Simulation summary

crystal, space group, method, result
Ge-IV, -, PET-MAD-S 1.6 (machine-learned potential), conventional cell volume (16 atoms) 339.3 Å³
R-Nb2O5, C2/m, MACE-MPA-0 (machine-learned potential), conventional cell volume 206.1 Å³; number of atoms in the cell 14
TaP2, Cmc2_1, r2SCAN, conventional cell volume 192.6 Å³; number of atoms in the cell 12
Lu3CuO6, P-1, PBEsol, conventional cell volume (10 atoms) 121.2 Å³
BaSc2HfO6, R3, OFR2, "conventional cell volume (hexagonal axes, Z = 3) 394.8 Å³"
C7H9NO6S, P-1, r2SCAN+D3(BJ), conventional cell volume (48 atoms) 443.5 Å³
AgGaO2, I-42d, PBEsol, conventional cell volume (16 atoms) 214.3 Å³; volume per atom 13.39 Å³
Pd2InTe3, R-3m, r2SCAN, conventional cell volume (hexagonal axes) 1009 Å³; number of formula units Z 6; volume per atom 28.02 Å³
Na5VO5, Pbcm, r2SCAN, conventional cell volume (44 atoms) 601.0 Å³
AgCu2SbSe4, I-4, r2SCAN, conventional cell volume 386.6 Å³; number of formula units Z 2; volume per atom 24.16 Å³
Ni3Fe, C2/m, PBEsol, conventional cell volume (Z = 2) 84.67 Å³
AuZnGe, F-43m, r2SCAN+SOC, conventional cell volume 222.8 Å³; number of formula units Z 4